DFT results

[DFT-r2SCAN] Rh2La3Ge4 (space group C2/m, No. 12): Rh-site Vzz = 10.8 ×10²¹ V/m², electric field gradient asymmetry η at the rhodium nucleus = 0.40
[r2SCAN+rVV10] linarite (PbCuSO6H2): absolute local spin moment on Cu including SOC = 0.69 μ_B, net spin magnetisation including spin-orbit coupling = 1.00 μB per formula unit
[DFT-r2SCAN] YHfCu (space group Cmcm): V/N = 21.4 A^3/atom
[DFT-r2SCAN] Au2MgCaBa (space group I-4m2, No. 119), neutral V_Au, pure-element reservoirs, 25-atom supercell: formation enthalpy = 1.77 eV
[DFT-r2SCAN] Li3BN2 (space group P21/c): valence-band separation Ev1 − Ev2 = 0.00 eV
[r2SCAN+rVV10] P-62m TaN(11-20) on Fm-3m ScAs(100): closest atomic contact across the interface = 1.93 Å
[DFT-HSE06] InPd2O4 (space group I4_1/a, No. 88), neutral V_In, pure-element reservoirs, 28-atom supercell (remark: doubtful: it includes the strain energy of another functional's geometry): formation enthalpy = 9.61 eV
[DFT-PBEsol] Co2Ni3Mo (space group P-6m2, No. 187): net magnetization = 0.77 μB/atom
[DFT-r2SCAN] Al5Ni2Zr (space group I4/mmm, No. 139): electrical resistivity at 300 K = 14.0 μΩ cm
[r2SCAN with HSE06 band edges] Sn2Na3ClF6 (space group R-3c, No. 167), Tb_Na, Wyckoff position 12c at (0, 0, 0.18), growth conditions giving the defect its lowest formation energy (remark: further charges may be stable): E_f(q = +2, EF = E_VBM) = -2.75 eV, E_f(q = 0, EF = E_VBM) = 3.77 eV
[DFT-HSE06] non-crystalline Hf2Si2N2O5, H_i, arithmetic mean over sites (remark: this method failed its lab check in oxides; a learned potential made the glass; the carrier often lies away from the defect): E(+/0) - E_VBM = 3.61 eV, E_CBM - E(+/0) = 0.78 eV, E(0/-) - E_VBM = 2.19 eV, E_CBM - E(0/-) = 2.20 eV
[DFT-r2SCAN] Sc6YSe8 (space group Fm-3m, No. 225): real permittivity ε′ at 633 nm = 0.30, imaginary part of the relative permittivity at 633 nm = 1.2